Calculated properties

We ran DFT (r2SCAN) on Sn3CoBa (I4mm) and found that its cell volume (10 atoms) is 253.3 Å³. We ran r²SCAN+rVV10 on ThCr2Si2-type Pd2LaAs2 and found that its cell volume is 193.3 Å³ and its number of formula units Z is 2. When tetragonal SrTiO3 (I4/mcm) is calculated with rigid-ion Morse (force field) (remark: doubtful), the cell volume (20 atoms) is 241.5 Å³. We ran PET-OMat-S (machine-learned potential) on Co4Ru5V (P4/mmm) and found that its cell volume is 127.8 Å³, its number of formula units Z is 1 and its volume per atom is 12.78 Å³.